First-principles data

orthorhombic Mg₁₄ZrV (Amm2); DFT-r2SCAN; calculated band gap 0.0 eV